Calculated properties

Task: estimate the r2SCAN meta-GGA result for C5Sn3 (P-43m, no. 215).
Answer: unit cell volume 103.8 Å³ and number of formula units Z 1

Q: What does r2SCAN+rVV10 give for BaBiCdK2Sb (Pmc21, no. 26)?
A: The unit cell volume (Z = 2) is 432.0 Å³.

Q: What does r2SCAN+rVV10 give for Cs3Co2Fe2O8 (P-4)?
A: The unit cell volume (15 atoms) is 280.8 Å³.

Q: What does LAK give for CuPt-ordered In0.5Ga0.5As?
A: The unit cell volume (hexagonal axes) is 323.3 Å³ and the number of atoms in the cell is 12.

Task: estimate the rev-vdW-DF2 result for Br4Si (P21/c, no. 14).
Answer: unit cell volume 654.2 Å³ and number of formula units Z 4

Task: estimate the PET-OMAD-S (machine-learned potential) result for CSi7 (R3m, no. 160).
Answer: unit cell volume (hexagonal axes) 418.7 Å³, number of formula units Z 3 and volume per atom 17.45 Å³

Task: estimate the r2SCAN+rVV10 result for CdFSbSr (P4/nmm, no. 129).
Answer: unit cell volume (Z = 2) 186.1 Å³ and volume per atom 23.26 Å³

Task: estimate the DFT (PBEsol) result for Br2OSr2 (Cmmm, no. 65).
Answer: unit cell volume (10 atoms) 258.8 Å³

Task: estimate the PET-MAD-S 1.6 (machine-learned potential) result for HfTi3O8 (Amm2).
Answer: unit cell volume 263.9 Å³ and number of atoms in the cell 24

Q: What does r2SCAN+rVV10 give for Bi2Mn2Pd (Imm2, no. 44)?
A: The unit cell volume is 895.2 Å³, the number of formula units Z is 8 and the volume per atom is 22.38 Å³.

Q: What does PET-OMat-S (machine-learned potential) give for Ca2Co4Ge4LuY (C2/m, no. 12)?
A: The unit cell volume (Z = 2) is 446.9 Å³.

Q: What does r2SCAN+U+rVV10 give for Cl2Mg3O10Si4 (C2/m, no. 12)?
A: The unit cell volume (38 atoms) is 458.7 Å³.

Q: What does r2SCAN meta-GGA give for AsIn4P3 (R-3m, no. 166)?
A: The unit cell volume (hexagonal axes) is 511.1 Å³ and the number of formula units Z is 3.

Q: What does r2SCAN meta-GGA give for FK3Pt (Pm-3m, no. 221)?
A: The unit cell volume is 130.6 Å³ and the number of formula units Z is 1.

Q: What does vdW-DF-cx give for IrTe2 (P-3m1)?
A: The unit cell volume is 71.97 Å³ and the number of atoms in the cell is 3.

Q: What does WC give for tetragonal O3SnTi?
A: The unit cell volume is 64.57 Å³, the number of atoms in the cell is 5 and the volume per atom is 12.91 Å³.